First-principles data

Task: estimate the r²SCAN+rVV10 with HSE06 band edges result for a cubic Nb(110)/cubic SrTiO3(100) stack (remark: this method failed a lab check: a barrier's change between two metals on one substrate).
Answer: φ_Bn 0.215 eV and φ_Bp 3.12 eV

Task: estimate the DFT (PBEsol) result for GaB7N8 [P3m1, #156].
Answer: mean κ_lat (T = 300 K) 135.1 W/mK, lattice thermal conductivity κ_⊥ (normal to c) at 300 K 129.4 W/mK, lattice thermal conductivity κ_L along c at 300 K 146.6 W/mK and average lattice thermal conductivity of the isotopically pure crystal at 300 K 157.8 W/mK

Experiment gives CuGaSnSe4 (tetragonal) a density of 5.49 g/cm³ (experimental).
Task: estimate the HSE06 hybrid DFT result for CuGaSnSe4 (copper gallium tin selenide) [I-4, #82].
Answer: lattice parameter a 5.657 Å, cell parameter along the c axis 11.12 Å, D_calc 5.301 g cm⁻³, mean nearest-neighbour distance 2.449 Å, shortest center-to-vertex distance in the Cu coordination polyhedron 2.457 Å and maximum distance from Cu to its first-shell neighbors 2.457 Å

Q: What does r²SCAN+rVV10 give for C18H26N2O20Yb2 [P-1, #2]?
A: The Yb 4f orbital occupancy per atom is 13, the barycentre of the filled part of the Yb 4f band referenced to the valence band edge E_v is -1.24 eV, the C 2p orbital occupancy per atom is 2.5, the barycentre of the filled part of the C 2p band referenced to the valence band edge E_v is -4.86 eV, the O 2p orbital occupancy per atom is 4.8 and the barycentre of the filled part of the O 2p band referenced to the valence band edge E_v is -3.15 eV.

Task: estimate the DFT (PBEsol) result for RaIrPtSe5O [P1, #1].
Answer: V/N 24.7 Å³/atom

Q: What does r²SCAN and r²SCAN+rVV10 give for Mg(AsF6)2 (magnesium hexafluoroarsenate) [P-1, #2]?
A: The optical permittivity ε_opt is 2.05, the ionic permittivity is 1.94, the optical refractive index is 1.43, the birefringence Δn is 0.002, the electronic zero-frequency reflectivity R(0) is 0.032 and the electronic part of the polarisability (α_el) is 10.9 Å³ per formula unit.

Task: estimate the DFT (PBEsol) result for chalcopyrite copper aluminium diselenide.
Answer: m_e* 0.11 m_0

Task: estimate the RPBE result for a Ti3CAs(130) slab [Cmcm, #63].
Answer: E_ads of CO (RPBE) -1.824 eV